DFT results

r2SCAN gives NbFeAl in Amm2, #38 a transport spin polarization (negative if minority spins dominate) of 23 %, a lowest intraband plasma frequency over all polarization directions of 1.93 eV, a largest plasma energy ħω_p along any direction of 2.17 eV, a resistivity–mean free path product of 26.3 10⁻¹⁶ Ω m², a (ρλ)_min (best transport axis) of 23.6 10⁻¹⁶ Ω m² and a resistivity–mean free path product along the least favorable axis of 28.0 10⁻¹⁶ Ω m².